WC-type molybdenum mononitride by r2SCAN+rVV10 -> unit cell volume 20.04 Å³, number of formula units Z 1, volume per atom 10.02 Å³
RuZrH3 (Pm-3m, cubic) by r2SCAN -> cell volume V 43.85 Å³, number of formula units Z 1
CuTa (R-3m, rhombohedral) by PET-MAD-S 1.6 (machine-learned potential) -> unit cell volume (hexagonal axes, 6 atoms) 91.32 Å³
zincblende cadmium(II) selenide by LDA -> volume of the conventional unit cell (8 atoms) 220.3 Å³
beta-Pd3Mg by r2SCAN -> unit cell volume (Z = 1) 60.76 Å³
NbO2Br (Pnma) by r2SCAN+rVV10 -> volume of the conventional unit cell 276.8 Å³, number of formula units Z 4, volume per atom 17.30 Å³
SnInY2 (Amm2, orthorhombic) by r2SCAN -> unit-cell volume 223.1 Å³, number of formula units Z 2
Rb2Po (I4/mmm, tetragonal) by r2SCAN+D3(BJ)-ATM -> cell volume (6 atoms) 325.7 Å³, volume per atom 54.29 Å³
IrGa6In7Ag14O28 (P-3, trigonal) by r2SCANh -> unit cell volume 745.9 Å³, number of atoms in the cell 56
PbSe (I4/mmm) by rev-vdW-DF2 -> volume of the conventional unit cell 117.3 Å³, number of atoms in the cell 4, volume per atom 29.34 Å³
BaSrTiSnO6 (I-4) by PBEsol -> cell volume V (20 atoms) 258.5 Å³
TlKO (R-3m, rhombohedral) by r2SCAN+D3(BJ) -> cell volume (hexagonal axes) 406.5 Å³, number of atoms in the cell 18
Ca2Co3Ge4Si (Ibam) by r2SCAN -> unit cell volume 639.2 Å³, number of atoms in the cell 40
NbZr2ScO (P4/mmm, tetragonal) by r2SCAN -> conventional cell volume 88.50 Å³, number of atoms in the cell 5
hcp Mg (P63/mmc) by r2SCAN -> volume of the unit cell 45.16 Å³, number of atoms in the cell 2
GaInCu2Pt4 (I4/mmm, tetragonal) by rev-vdW-DF2 -> cell volume V 238.5 Å³, number of atoms in the cell 16
PdSn2 (I4/mmm, tetragonal) by rev-vdW-DF2 -> cell volume V 131.8 Å³, number of formula units Z 2
Fe2Ra2RbF9 (P1, triclinic) by r2SCAN+U -> unit-cell volume (14 atoms) 219.8 Å³
Sn3MgCs2Se8 (P2_12_12_1, orthorhombic) by optB88-vdW -> cell volume V (56 atoms) 1888 Å³
AgCuCdSnSeS3 (P1) by PET-OMat-S (machine-learned potential) -> volume of the unit cell (Z = 1) 193.9 Å³
Ba3GeSe4 (Pm-3m, cubic) by MACE-MPA-0 (machine-learned potential) -> unit-cell volume 273.4 Å³, number of formula units Z 1
Mg24Lu5 (I-43m, cubic) by r2SCAN -> volume of the conventional unit cell (Z = 2) 1373 Å³
AlYCaGeO6 (Pc, monoclinic) by HSE06 -> unit cell volume (Z = 2) 204.8 Å³
PtLiSb (Pnma, orthorhombic) by r2SCAN -> cell volume V 223.8 Å³, number of atoms in the cell 12
In2Al2NP3 (P3m1) by GFN1-xTB (tight binding) -> cell volume V 173.4 Å³, number of atoms in the cell 8, volume per atom 21.68 Å³
PbMgSSe (P-6m2, hexagonal) by PBEsol -> unit-cell volume 183.9 Å³, number of formula units Z 2, volume per atom 22.99 Å³
Nb2Zr2U (R-3m, rhombohedral) by PBE -> cell volume V (hexagonal axes) 305.9 Å³, number of formula units Z 3
InPd2 (P6_3/mmc, hexagonal) by LDA -> volume of the conventional unit cell (Z = 2) 95.36 Å³
HfSe (F-43m, cubic) by SevenNet-l3i5 (machine-learned potential) -> cell volume (Z = 4) 218.7 Å³
Bi2SbSe3 (P3m1, trigonal) by PET-OMAD-S+D3(BJ) (machine-learned potential) -> unit cell volume (12 atoms) 321.0 Å³, volume per atom 26.75 Å³
Rh3Mn5Y2 (Cmc2_1, orthorhombic) by PBE -> conventional cell volume 679.6 Å³, number of formula units Z 4, volume per atom 16.99 Å³
Sr3CaO4 (Pm-3m) by PBE0 -> cell volume (8 atoms) 130.8 Å³